rhombohedral LiMg8Au6 (#148) by DFT-r2SCAN → shear modulus 25 GPa, Young's modulus 68 GPa
tetragonal HfTaN2 (#123) by DFT-r2SCAN → ratio of the second-greatest to the greatest of the three principal plasma energies 1, share of sunlight that a flat surface absorbs 10 %, transmittance of daylight through a film 10 nm thick 40 %, plasmonic quality −ε1/ε2 at 633 nm 4.24, reflectance at 633 nm 91 %, contrast of the reflectance between polarisations at 633 nm 8 points
tetragonal Ti2WAl (#123) by DFT-r2SCAN → shear modulus 80 GPa, Young's modulus 204 GPa
scheelite-type LiBiF4 by DFT-r2SCAN → Frohlich binding (hole) 542 meV, Frohlich binding (electron) 334 meV
monoclinic Hf2Zr3Si4 (#14) by DFT-r2SCAN → electrons per atom (filled shells, Hf 5d) 3.1, band centre from the Fermi level (filled shells, Hf 5d) -2.02 eV, electrons per atom (filled shells, Zr 4d) 3.3, band centre from the Fermi level (filled shells, Zr 4d) -1.98 eV, electrons per atom (filled shells, Si 3p) 2.9, band centre from the Fermi level (filled shells, Si 3p) -3.00 eV
tetragonal YBi(PO4)2 (#119), substitutional chlorine impurity at the oxygen site, Wyckoff 8i, x = 0.32, y = 0, z = 0.1, growth conditions giving the defect its lowest formation energy by r²SCAN with HSE06 band edges → formation energy with Fermi level in mid gap 2.57 eV
tetragonal CaZnF4 (#88), (001) surface plane, top layer 2 F, then CaZn, from the bulk band edges by DFT-HSE06 → surface ionization energy 10.26 eV
monoclinic Sc4Ni2Ga5 (#10) by DFT-r2SCAN → plasma frequency 4.04 eV, rms Fermi velocity 4.56 ×10⁵ m/s, resistivity times mean free path 14.9 ×10⁻¹⁶ Ω m², lowest plasma frequency 2.83 eV, highest plasma frequency 5.45 eV, resistivity times mean free path along best axis 8.86 ×10⁻¹⁶ Ω m²